First-principles data

2H-MoS2 in P63/mmc, Ti on Mo's site next to a vacancy of S / DFT-r2SCAN / Eb (energy released on pairing) for (Ti_{Mo}–V_{S})[0] formed from Ti_{Mo}[0] + V_{S}[0] 0.18 eV / Eb (energy released on pairing) for (Ti_{Mo}–V_{S})[−] formed from Ti_{Mo}[−] + V_{S}[0] 0.23 eV / Eb (energy released on pairing) for (Ti_{Mo}–V_{S})[2−] formed from Ti_{Mo}[2−] + V_{S}[0] 0.21 eV
HfZrO4 in Pc, Al on Hf's site next to Al on Hf's site, an ordered alloy / DFT-r2SCAN / Eb (energy released on pairing) for (Al_{Hf}–Al_{Hf})[2−] formed from Al_{Hf}[−] + Al_{Hf}[−] 0.15 eV
diamond cubic silicon in Fd-3m, aluminum–cobalt complex (Al_{Si}–Co_{i}) / DFT-HSE06 / Eb (energy released on pairing) for (Al_{Si}–Co_{i})[0] formed from Al_{Si}[−] + Co_{i}[+] 0.67 eV
quartz (silica) in P3221, oxygen–oxygen complex (O_{i}–O_{i}) / DFT-HSE06 / Eb (energy released on pairing) for EF at the VBM 0.57 eV / Eb (energy released on pairing) for EF at midgap 1.98 eV / Eb (energy released on pairing) for neutral pair from neutral constituents 1.98 eV
ZB gallium arsenide, silicon–tin complex (Si_{As}–Sn_{Ga}) / DFT-r2SCAN / Eb (energy released on pairing) for (Si_{As}–Sn_{Ga})[0] formed from Si_{As}[−] + Sn_{Ga}[+] 0.51 eV
β-silicon nitride in P63/m, boron–hafnium complex (B_{Si}–Hf_{Si}) / DFT-HSE06 (remark: some electrons of B_Si–Hf_Si(-3) may be the host's own; some electrons of Hf_Si(-2) may be the host's own) / Eb (energy released on pairing) for EF at the CBM -0.45 eV
cubic Y2O3 in Ia-3, Ge on Y's site next to interstitial O / PBE0 / Eb (energy released on pairing) for (Ge_{Y}–O_{i})[2+] formed from Ge_{Y}[+] + O_{i}[+] 0.38 eV / Eb (energy released on pairing) for (Ge_{Y}–O_{i})[+] formed from Ge_{Y}[+] + O_{i}[0] 0.50 eV / Eb (energy released on pairing) for (Ge_{Y}–O_{i})[3−] formed from Ge_{Y}[−] + O_{i}[2−] -0.20 eV
2H-tungsten diselenide in P63/mmc, nitrogen–niobium complex (N_{Se}–Nb_{W}) / DFT-r2SCAN / Eb (energy released on pairing) for (N_{Se}–Nb_{W})[−] formed from N_{Se}[0] + Nb_{W}[−] -0.03 eV / Eb (energy released on pairing) for (N_{Se}–Nb_{W})[2−] formed from N_{Se}[−] + Nb_{W}[−] -0.48 eV